DFT results

Crystal	Space group	System	Functional	Result
orthorhombic Ca₂BiVO₆	No. 36	at 300 K	DFT-r2SCAN	ω at 50% κph accumulation (100 nm grains) 49 1/cm; ω at 90% κph accumulation (100 nm grains) 370 1/cm
orthorhombic GdLuCo₂Si₂	No. 74	-	MACE-MPA-0 (machine-learned potential)	formation energy -0.74 eV/atom